{"compound": "Ni2PdF6", "space_group": "No. 162", "system": "at T = 600 K", "method": "r2SCAN+U", "lattice thermal conductivity κL of an individual 100 nm crystallite along the a axis [W/mK]": 3.8, "lattice thermal conductivity along the b axis within a single 100 nm grain [W/mK]": 3.8, "lattice contribution to the thermal conductivity along c within one grain of size 100 nm [W/mK]": 3.1}